## cubic Cu3N, +0.8% equibiaxial strain in (110)
DFT (PBEsol) results
lowest optical phonon frequency at Γ (imaginary shown as negative): 84.82 cm⁻¹

## As1 Ca1 Mg1 P1 Sr1 in Cmc21
DFT (LDA) results
lowest optical phonon frequency at Γ (imaginary shown as negative): 81.20 cm⁻¹